First-principles data

With r2SCAN+rVV10, we obtain for Na2Ir(OH)6 [P-1] a largest spin magnetic moment in an atom-centered sphere of 0.50 μB.